{"compound": "LaHg2Al", "space_group": "Fm-3m", "method": "LDA", "mean atomic volume [A^3/atom]": 23.2}
{"compound": "P63mc MoN(10-10)/I4mm BaSrTi2O6(110) [perovskite (100)] stack", "method": "r2SCAN+rVV10", "remark": "this method failed a lab check: work of separation", "interfacial work of separation [J m⁻²]": 2.20}